Task: estimate the r2SCAN meta-GGA result for AgZn2AlS4 (I-42m).
Answer: phonon-induced slope of E_g(T) at 300 K without thermal expansion -0.40 meV/K, zero-point vibrational correction to the bandgap without lattice expansion -120 meV and electron-phonon renormalization of the band gap at 300 K (fixed lattice) -189 meV

Q: What does r2SCAN meta-GGA give for α-Si3N4?
A: The temperature coefficient of the band gap at 300 K is -0.40 meV/K, the zero-point renormalisation (ZPR) of E_g is -533 meV, the ΔE_g at 300 K relative to the static-lattice gap is -587 meV, the ΔE_g (0 K → 300 K) is -54 meV and the average ion-clamped dielectric constant is 4.00.
Experiment gives Si3N4 (amorphous) an electronic permittivity of 4.2.